DFT results

Crystal & Space group & Case & Theory & Sommerfeld coefficient γ [mJ/(mol K²)] \\
\hline
FeCo$_{2}$B & Pnma, no. 62 & - & PBEsol+DMFT & 46.96 \\
CuNi & Pmma, no. 51 & on the lattice of CuPt & PBEsol+DMFT & 20.96 \\
MnAl & Pm-3m & +0.8% biaxial strain in the (001) plane & PBEsol+DMFT & 44.38 \\
Co$_{3}$Pd & P$\bar{6}$m2, no. 187 & - & PBEsol+DMFT & 84.52 \\
Zr$_{2}$PdSb$_{3}$ & P$\bar{4}$m2, no. 115 & - & PBEsol+DMFT & 7.458 \\
Rh$_{2}$CdGa$_{3}$ & Fmmm, no. 69 & - & PBEsol+DMFT & 7.878 \\
V$_{3}$S$_{4}$Se$_{2}$ & P3m1, no. 156 & - & PBEsol+DMFT & 45.675 \\
NdCo₂Cd & No. 51 & - & PBEsol+DMFT & 50.16 \\
MgNiSi(1 0 0) surface & P4/nmm, no. 129 & 7.7 Å film & PBEsol+DMFT & 3.456 \\
KRuO3 & Pm-3m & - & PBEsol+DMFT & 14.040 \\
Y2Co2Cu & Immm & on the lattice of Y2Ir2Cu & PBEsol+DMFT & 18.710 \\
Ti$_{4}$CoPd & P4/mmm, no. 123 & - & PBEsol+DMFT & 19.098 \\
HfZrCoSi2 & I-4m2 & - & PBEsol+DMFT & 21.080 \\
Pt$_{4}$Ni$_{5}$(1 0 0) surface & I4/mmm, no. 139 & 11.7 Å film & PBEsol+DMFT & 99.00 \\
HfVSb & I4/mmm, no. 139 & +0.5% biaxial strain in the (110) plane & PBEsol+DMFT & 4.257 \\
V$_{2}$ZnN(10$\bar{1}$0) surface & P6$_{3}$/mmc, no. 194 & 7.4 Å film & PBEsol+DMFT & 13.268 \\
MoPtNi2 & I-4m2 & (100) surface, 3.6 Å film & PBEsol+DMFT & 19.200 \\
CoNiAg & P3m1, no. 156 & - & PBEsol+DMFT & 60.09 \\
TaRu$_{2}$Al$_{5}$ & I4/mmm, no. 139 & - & PBEsol+DMFT & 10.344 \\
Zr$_{6}$CoSe$_{2}$ & P$\bar{6}$2m, no. 189 & - & PBEsol+DMFT & 12.960 \\
Rh$_{3}$In & Pm$\bar{3}$m, no. 221 & - & PBEsol+DMFT & 12.808 \\
BaLaCoSe$_{4}$ & I4mm, no. 107 & - & PBEsol+DMFT & 15.638 \\
Hf$_{5}$Os$_{4}$Co & P4/mmm, no. 123 & - & PBEsol+DMFT & 10.05 \\
Ni4AuIn3 & P4/mmm & - & PBEsol+DMFT & 12.112 \\
VMn$_{2}$Si & P4/mmm, no. 123 & - & PBEsol+DMFT & 13.904 \\
Ni2VP3 & Pmc21 & (010) surface, 8.6 Å film & PBEsol+DMFT & 29.118 \\
Ni$_{5}$Al & P4/mmm, no. 123 & - & PBEsol+DMFT & 50.736 \\
HfSc$_{3}$Co$_{2}$ & Fmm2, no. 42 & - & PBEsol+DMFT & 21.312 \\
Sc$_{2}$FeSi$_{2}$(0 1 0) surface & C2/m, no. 12 & 3.9 Å film & PBEsol+DMFT & 10.535 \\
Y$_{4}$Rh$_{4}$PbSi$_{3}$ & I4mm, no. 107 & - & PBEsol+DMFT & 17.26 \\
Co$_{2}$ZrGe$_{2}$ & I4/mmm, no. 139 & - & PBEsol+DMFT & 9.930 \\
TiPdAu$_{2}$(1 0 0) surface & Pmmn, no. 59 & 7.0 Å film & PBEsol+DMFT & 11.288 \\